MgCd7Te8 [#216], n-type conduction; r2SCAN + SOC; Seebeck coefficient at 900 K (doping 1e+18 per cm³) -359 μV/K; Seebeck coefficient at 900 K (doping 1e+19 per cm³) -178 μV/K; Seebeck coefficient at 900 K (doping 1e+20 per cm³) -65 μV/K
Cu2GaAlS4 [#82], free holes; r2SCAN + SOC; Seebeck coefficient at 900 K (doping 1e+18 per cm³) 781 μV/K; Seebeck coefficient at 900 K (doping 1e+19 per cm³) 583 μV/K; Seebeck coefficient at 900 K (doping 1e+20 per cm³) 388 μV/K; Seebeck coefficient at 900 K (doping 1e+21 per cm³) 206 μV/K
CaAlSiN3 [P21], electrons; HSE06 + SOC; Seebeck coefficient at 900 K (doping 1e+18 per cm³) -656 μV/K; Seebeck coefficient at 900 K (doping 1e+19 per cm³) -458 μV/K; Seebeck coefficient at 900 K (doping 1e+20 per cm³) -265 μV/K; Seebeck coefficient at 900 K (doping 1e+21 per cm³) -115 μV/K
ZrSe2 [R-3m], electrons; r2SCAN + SOC (remark: The undoped crystal's own electrons and holes change the coefficient by 10 μV/K or more up to 10¹⁹ per cm³ at 600 K and up to 10¹⁹ at 900 K, and the second set's often at heavier doping and lower temperature too. Those values hang on the gap, and on giving electrons and holes the same relaxation time. r2SCAN usually makes a gap too narrow. HSE06 gives these bands a gap of 0.71 eV); Seebeck coefficient at 900 K (doping 1e+18 per cm³) -58 μV/K; Seebeck coefficient at 900 K (doping 1e+19 per cm³) -198 μV/K; Seebeck coefficient at 900 K (doping 1e+20 per cm³) -283 μV/K; Seebeck coefficient at 900 K (doping 1e+21 per cm³) -126 μV/K
Pb(OH)Cl [#12], free holes; HSE06 + SOC; Seebeck coefficient at 900 K (doping 1e+18 per cm³) 707 μV/K; Seebeck coefficient at 900 K (doping 1e+19 per cm³) 509 μV/K; Seebeck coefficient at 900 K (doping 1e+20 per cm³) 312 μV/K; Seebeck coefficient at 900 K (doping 1e+21 per cm³) 128 μV/K
alpha-Sr3(PO4)2 [R-3m], electrons; r2SCAN + SOC; Seebeck coefficient at 900 K (doping 1e+18 per cm³) -681 μV/K; Seebeck coefficient at 900 K (doping 1e+19 per cm³) -484 μV/K; Seebeck coefficient at 900 K (doping 1e+20 per cm³) -298 μV/K; Seebeck coefficient at 900 K (doping 1e+21 per cm³) -142 μV/K
LaTe3 [#63], n-type conduction; HSE06 + SOC; Seebeck coefficient at 900 K (doping 1e+20 per cm³) -1 μV/K; Seebeck coefficient at 900 K (doping 1e+21 per cm³) -1 μV/K
Na2SnO3 [#15], free holes; r2SCAN + SOC (remark: The holes are so heavy that they may hop rather than move in bands, which the calculation assumes); Seebeck coefficient at 900 K (doping 1e+18 per cm³) 973 μV/K; Seebeck coefficient at 900 K (doping 1e+19 per cm³) 775 μV/K; Seebeck coefficient at 900 K (doping 1e+20 per cm³) 576 μV/K; Seebeck coefficient at 900 K (doping 1e+21 per cm³) 378 μV/K
Au3SnP7 [P21/m], electrons; r2SCAN + SOC (remark: The undoped crystal's own electrons and holes change the coefficient by 10 μV/K or more up to 10¹⁸ per cm³ at 300 K, up to 10¹⁹ at 600 K and up to 10²⁰ at 900 K, and the second set's often at heavier doping and lower temperature too. Those values hang on the gap, and on giving electrons and holes the same relaxation time. r2SCAN usually makes a gap too narrow. HSE06 gives these bands a gap of 0.47 eV); Seebeck coefficient at 900 K (doping 1e+18 per cm³) -23 μV/K; Seebeck coefficient at 900 K (doping 1e+19 per cm³) -48 μV/K; Seebeck coefficient at 900 K (doping 1e+20 per cm³) -141 μV/K; Seebeck coefficient at 900 K (doping 1e+21 per cm³) -86 μV/K
Ba3HfTi2O9 [#164], free holes; HSE06 + SOC; Seebeck coefficient at 900 K (doping 1e+18 per cm³) 848 μV/K; Seebeck coefficient at 900 K (doping 1e+19 per cm³) 650 μV/K; Seebeck coefficient at 900 K (doping 1e+20 per cm³) 452 μV/K; Seebeck coefficient at 900 K (doping 1e+21 per cm³) 254 μV/K
SrYCuSe2S [Cmcm], holes; HSE06 + SOC; Seebeck coefficient at 900 K (doping 1e+18 per cm³) 678 μV/K; Seebeck coefficient at 900 K (doping 1e+19 per cm³) 480 μV/K; Seebeck coefficient at 900 K (doping 1e+20 per cm³) 289 μV/K; Seebeck coefficient at 900 K (doping 1e+21 per cm³) 131 μV/K
CaBi6V4O20 [#2], free holes; r2SCAN + SOC; Seebeck coefficient at 900 K (doping 1e+18 per cm³) 748 μV/K; Seebeck coefficient at 900 K (doping 1e+19 per cm³) 550 μV/K; Seebeck coefficient at 900 K (doping 1e+20 per cm³) 351 μV/K; Seebeck coefficient at 900 K (doping 1e+21 per cm³) 150 μV/K